{"formula": "I-42d AgGaTe2(103) on I-42d CuAlTe2(103), fit 2", "xc": "r2SCAN+rVV10", "reversible work per unit area to separate the interface into two free surfaces [J m-2]": 1.22, "minimum distance across the interface [Å]": 2.55, "interfacial dipole step Δ_dip [eV]": -0.05}
{"formula": "InSiTe3(0001) with a MgPd(111) overlayer", "xc": "r2SCAN+rVV10", "remark": "this method failed a lab check: work of separation", "work per unit area to separate the interface into two free surfaces [J m-2]": 1.29}